{"formula": "Ge3 Mg1 O9 Ti1", "sg": "R3̄", "xc": "r2SCAN", "G [GPa]": 128, "Young modulus [GPa]": 323}